1. Mg14CoMnO16 (P4/mmm), absolute temperature 600 K: r2SCAN+U Λ_median of heat-carrying phonons 57 nm, v_median of heat-carrying phonons 5.8 km s⁻¹, median phonon lifetime (heat-carrying modes) 11 ps
2. NaReO2F4 (P-421m): r2SCAN+rVV10 m_e* in the ab plane 13 m_0
3. amorphous Se66Te19Ge10Sb5: r2SCAN with HSE06's shift (remark: a learned potential made the glass; this method failed a lab check: Tauc gap, between like materials) calculated Tauc gap energy E_T 1.020 eV
4. GdCuTeS (P21/c): DFT-r2SCAN occupied Te 5s band centre relative to the VBM -11.50 eV, Te 5p PDOS per atom integrated over occupied states 4.7, occupied Te 5p band centre relative to the VBM -2.97 eV, S 3p PDOS per atom integrated over occupied states 4.7, occupied S 3p band centre relative to the VBM -3.75 eV
5. cubic Laves phase HfCr2, double counting: fixed, bands: r2scan, kelvin: 600: r2SCAN+DMFT at 600 K with a fixed double counting DMFT magnetic-ion character of the band-edge states (lesser of the two edge values, 0 if there is no gap or a broad band defines it) 0.00 %, DMFT average long-lived local moment per Cr atom 0.08 μ_B
6. YZrPt2 (P21/m): DFT-r2SCAN formation enthalpy -1.26 eV/atom
7. LaAu6Si2 (P4/mmm), neutral La interstitial, 36-atom cell: DFT-HSE06 density of states within about 0.4 eV of the Fermi energy 0.294 states/eV per atom
8. VMoIrCu (Pmmm): DFT-r2SCAN formation enthalpy -0.14 eV/atom
9. Sr2Pt3 (R-3m): DFT-r2SCAN compression modulus 85 GPa
10. Sb2P4O13 (C2/c): r2SCAN+rVV10 average partial charge on antimony by Bader partitioning 2.22 e, average partial charge on phosphorus by Bader partitioning 3.88 e, average partial charge on oxygen by Bader partitioning -1.54 e
11. La2CoSnO6 (C2/m): r2SCAN+U hull distance 13 meV per atom, theoretical density 6.99 g/cm^3, formation energy with SOC -2.773 eV/atom
12. Zr10Te11 (P3m1), spin polarization neglected: DFT-r2SCAN theoretical density 7.27 g/cm^3, crystal binding energy relative to isolated atoms 4.91 eV/atom, N(E_F) 0.372 per eV per atom
13. RbNaCa2P2 (P4mm): PET-MAD-S 1.6 (machine-learned potential) formation enthalpy -0.91 eV/atom
14. Be2Hf (P6/mmm), Sc_Hf defect, sublattice concentration 1/12: MS-PBEl (remark: doubtful: it includes the strain energy of another functional's geometry) substitutional energy 0.35 eV
15. thiospinel Ni2CoS4: DFT-r2SCAN C11 139 GPa, C12 62.3 GPa, C44 49.3 GPa
16. MoRhPt2 (Pmm2): DFT-r2SCAN V_zz at the Mo nucleus 4.04 ×10²¹ V/m², magnitude of the Mo quadrupole coupling constant 2.15 MHz, highest Mo NQR frequency 0.594 MHz, V_zz at the Rh nucleus 1.43 ×10²¹ V/m²
17. ZrTiS4Br3Cl (P1): r2SCAN+D3(BJ) conduction-band effective mass 3.33 m_0
18. FeGaGe2 (I4/mmm): DFT-r2SCAN formation enthalpy 0.10 eV/atom
19. K2USn2S6 (C2/m): r2SCAN+rVV10 hull distance 70 meV per atom, crystal binding energy relative to isolated atoms 4.15 eV/atom, theoretical density 3.99 g/cm^3, formation energy with SOC -1.140 eV/atom
20. V2C (P-3m1): DFT-r2SCAN (remark: metallic, and in good metals electrons carry most of the heat) κ_el at room temperature from the Wiedemann–Franz relation 30 W m-1 K-1, B/G 2.33, longitudinal sound velocity 7.97 km s⁻¹, v_t 4.16 km s⁻¹, mean sound velocity v_m 4.66 km s⁻¹, θ_Debye 628 K, minimum lattice thermal conductivity κ_min 1.9 W m-1 K-1; vs measured: V2C (phase not stated): Debye temperature 490 K (calorimetric, low-temperature specific heat)
21. BaYAgTe2S (Cmcm): r2SCAN+rVV10 linear pressure coefficient of E_g -61.3 meV/GPa, calculated band gap volume deformation potential 2.91 eV, calculated derivative of the smallest direct gap with respect to ln V 2.05 eV, bulk modulus (K) 47.4 GPa
22. La2Au6Ga (P-3m1): DFT-r2SCAN average partial charge on lanthanum by Bader partitioning 1.72 e, average partial charge on gold by Bader partitioning -0.67 e, average partial charge on gallium by Bader partitioning 0.57 e
23. La2Co3Ge (R-3m): DFT-r2SCAN orbital-resolved DOS at E_F for La 5d (eV⁻¹ per La atom) 0.39, orbital-resolved DOS at E_F for La 4f (eV⁻¹ per La atom) 0.073, orbital-resolved DOS at E_F for Co 3d (eV⁻¹ per Co atom) 0.66, orbital-resolved DOS at E_F for Ge 4s (eV⁻¹ per Ge atom) 0.020, orbital-resolved DOS at E_F for Ge 4p (eV⁻¹ per Ge atom) 0.32
24. orthorhombic Y2TiO5, N_O defect, Wyckoff 4c, x = 0.27, y = 0.25, z = 0.38, in the chemical potential limit that most favors the defect: r2SCAN with HSE06 band edges (remark: further charges may be stable) formation energy E_f of the defect with charge +3 for a Fermi level at the top of the valence band -2.20 eV, formation energy E_f of the defect with charge +2 for a Fermi level at the top of the valence band -1.13 eV, formation energy E_f of the defect with charge 0 for a Fermi level at the top of the valence band 2.16 eV, formation energy E_f of the defect with charge -1 for a Fermi level at the top of the valence band 4.26 eV
25. Rb5TlCl6 (C2/m): r2SCAN+rVV10 conduction-band effective mass 1.20 m_0
26. MgAu5Zn2 (Fmm2): DFT-r2SCAN plasma frequency 7.42 eV, RMS Fermi velocity 11.1 ×10⁵ m/s, ρλ 10.5 ×10⁻¹⁶ Ω m², plasma frequency along the direction where it is lowest 7.17 eV, maximum plasma frequency 7.86 eV, ρ_0λ along the best axis 9.81 ×10⁻¹⁶ Ω m²
27. Ag2Cu(SeO3)2 (C2/m): r2SCAN+rVV10 hull distance 59 meV per atom, crystal binding energy relative to isolated atoms 3.64 eV/atom, theoretical density 5.47 g/cm^3
28. MgRh2Bi (P4/mmm): DFT-r2SCAN Rh 4d PDOS per atom integrated over occupied states 8.6, E_F-referenced center of mass of the occupied Rh 4d partial DOS -2.45 eV, Bi 6s PDOS per atom integrated over occupied states 1.7, E_F-referenced center of mass of the occupied Bi 6s partial DOS -12.16 eV, Bi 6p PDOS per atom integrated over occupied states 3.3, E_F-referenced center of mass of the occupied Bi 6p partial DOS -4.71 eV
29. Ti4N3O (Cmmm): DFT-PBEsol formation enthalpy -2.12 eV/atom
30. Pt3Al (P4/mbm): r2SCAN+rVV10 work of adhesion to Al(001) (r2SCAN+rVV10) 5.38 J m⁻²
31. Ca8ZnCo3Si8O28 (P-4): r2SCAN+U Zn 3d PDOS per atom integrated over occupied states 9.9, occupied Zn 3d band centre relative to the VBM -4.57 eV, Co 3d PDOS per atom integrated over occupied states 7.2, occupied Co 3d band centre relative to the VBM -2.28 eV, Si 3p PDOS per atom integrated over occupied states 0.9, occupied Si 3p band centre relative to the VBM -5.08 eV
32. alpha-Zn3(PO4)2, absolute temperature 600 K: DFT-r2SCAN cubic-to-harmonic force ratio in percent at classical thermal displacements 21, four-phonon scattering as a percentage of all scattering of heat-carrying phonons 41, 100 × κ_C/(κ_P + κ_C) 40